formula & space group & case & method & remark & RPBE activation energy for H$_2$ dissociation from the gas phase [eV] & transition-state energy E$_{TS}$ for dissociative adsorption of H$_2$ with the RPBE functional [eV] & RPBE dissociative adsorption energy of H$_2$ (adjacent fragments) [eV] \\
\hline
Cr$_4$GaB$_4$ & Pmmn & (001) facet & RPBE & on (001), nearest to Ga & 0.37 & 0.37 & -0.55 \\